DFT results

crystal	symmetry	system	functional	result
tetragonal CoSmSb₂	No. 129	(100) slab, 8.6 Å film	PBEsol+DMFT	electronic heat capacity coefficient γ 16.544 mJ/(mol K²)
tetragonal AgCaSr₂N	No. 123	-	r2SCAN+rVV10	energy above hull 88 meV/atom; cohesive energy 3.33 eV/atom; states at Fermi level 0.54 per eV per atom; unenhanced Sommerfeld coefficient 6.35 mJ/(mol K²); density 4.26 g/cm³
CaScPd	P4/nmm	-	r²SCAN	energy above hull 40 meV/atom; cohesive energy 3.98 eV/atom; states at Fermi level 0.99 per eV per atom; unenhanced Sommerfeld coefficient 6.99 mJ/(mol K²); density 4.22 g/cm³
tetragonal MnTiLaGe₂	No. 119	-	r²SCAN	energy above hull 32 meV/atom; cohesive energy 4.63 eV/atom; states at Fermi level 0.35 per eV per atom; unenhanced Sommerfeld coefficient 4.10 mJ/(mol K²); density 6.35 g/cm³
monoclinic Pb₂As₃O₆Br	No. 11	-	r²SCAN	vibrational entropy (50 K) 62 J/(mol K); vibrational entropy (100 K) 144 J/(mol K); vibrational entropy (200 K) 269 J/(mol K); vibrational entropy (298 K) 360 J/(mol K); vibrational entropy (600 K) 547 J/(mol K); vibrational entropy (1000 K) 695 J/(mol K)
tetragonal MnTi₄Sb₂	No. 140	-	r²SCAN	energy above hull 24 meV/atom; cohesive energy 4.33 eV/atom; states at Fermi level 0.41 per eV per atom; unenhanced Sommerfeld coefficient 6.72 mJ/(mol K²); density 6.08 g/cm³; formation energy with spin-orbit coupling -0.462 eV/atom
orthorhombic In₄HfMg₂	No. 65	-	r²SCAN	energy above hull 53 meV/atom; cohesive energy 2.91 eV/atom; states at Fermi level 0.36 per eV per atom; unenhanced Sommerfeld coefficient 5.95 mJ/(mol K²); density 6.78 g/cm³; formation energy with spin-orbit coupling -0.143 eV/atom
tetragonal CoMnBaP₂	No. 119	-	PBEsol+DMFT	electronic heat capacity coefficient γ 9.530 mJ/(mol K²)
CaGd2O4	Fd-3m	-	r²SCAN	isochoric heat capacity (50 K) 25.9 J/(mol K); isochoric heat capacity (100 K) 66.5 J/(mol K); isochoric heat capacity (200 K) 123.2 J/(mol K); isochoric heat capacity (298 K) 147.0 J/(mol K); isochoric heat capacity (600 K) 166.6 J/(mol K); isochoric heat capacity (1000 K) 171.5 J/(mol K)
rhombohedral TaAgO₃	No. 148	-	r²SCAN	vibrational entropy (50 K) 19.5 J/(mol K); vibrational entropy (100 K) 48.0 J/(mol K); vibrational entropy (200 K) 94.5 J/(mol K); vibrational entropy (298 K) 130.5 J/(mol K); vibrational entropy (600 K) 206.5 J/(mol K); vibrational entropy (1000 K) 267.5 J/(mol K)
Sc4Os7Ge6	Im-3m	-	r²SCAN	energy above hull 29 meV/atom; cohesive energy 6.14 eV/atom; states at Fermi level 0.87 per eV per atom; unenhanced Sommerfeld coefficient 34.7 mJ/(mol K²); density 12.02 g/cm³; formation energy with spin-orbit coupling -0.482 eV/atom
tetragonal ZnAuNi₂	No. 139	-0.75% biaxial strain in the (001) plane	PBEsol+DMFT	electronic heat capacity coefficient γ 12.396 mJ/(mol K²)
tetragonal Ru₂YGeP	No. 107	-	PBEsol+DMFT	electronic heat capacity coefficient γ 4.235 mJ/(mol K²)
monoclinic ordered Ba₂.₅Sr₂.₅Mg	No. 12	-	r²SCAN	energy above hull 57 meV/atom; cohesive energy 1.86 eV/atom; states at Fermi level 1.14 per eV per atom; unenhanced Sommerfeld coefficient 16.20 mJ/(mol K²); density 3.02 g/cm³
monoclinic MgCu₂SiTeSe₃	No. 8	-	r²SCAN	vibrational entropy (50 K) 40.0 J/(mol K); vibrational entropy (100 K) 107.2 J/(mol K); vibrational entropy (200 K) 211.2 J/(mol K); vibrational entropy (298 K) 283.2 J/(mol K); vibrational entropy (600 K) 416.8 J/(mol K); vibrational entropy (1000 K) 517.6 J/(mol K)
tetragonal In₂NiSc	No. 139	-	r²SCAN	energy above hull 46 meV/atom; cohesive energy 3.78 eV/atom; states at Fermi level 0.66 per eV per atom; unenhanced Sommerfeld coefficient 6.24 mJ/(mol K²); density 7.31 g/cm³